{"formula": "Li4Zn3S5", "sg": "I-4m2", "xc": "r²SCAN", "cell volume V [Å³]": 416.6, "number of formula units Z": 2, "volume per atom [Å³]": 17.36}
{"formula": "GaAlP2", "sg": "P3m1", "xc": "GFN1-xTB (tight binding)", "cell volume V [Å³]": 87.68, "number of formula units Z": 1}
{"formula": "Mg3ZnO4", "sg": "Cmmm", "xc": "r2SCAN+rVV10", "cell volume V [Å³]": 149.3, "number of atoms in the cell": 16}
{"formula": "tetragonal PtIrSr2Si2", "sg": "P-4m2", "xc": "GGA-PBEsol", "cell volume V [Å³]": 137.1, "number of formula units Z": 1}
{"formula": "Na2Ag2O3", "sg": "C2/m", "xc": "r²SCAN", "cell volume V (28 atoms) [Å³]": 419.4, "volume per atom [Å³]": 14.98}
{"formula": "orthorhombic CaNb2O6 (calcium metaniobate)", "sg": "Pbcn", "xc": "PBE+D3", "cell volume V (Z = 4) [Å³]": 454.0, "volume per atom [Å³]": 12.61}
{"formula": "VNbMoP3", "sg": "R3", "xc": "r²SCAN", "cell volume V (hexagonal axes) [Å³]": 263.0, "number of formula units Z": 3}
{"formula": "tetragonal ordered Cs0.5Rb0.5Br0.5I0.5", "sg": "I4/mmm", "xc": "PET-OMat-S (machine-learned potential)", "cell volume V [Å³]": 705.6, "number of atoms in the cell": 16}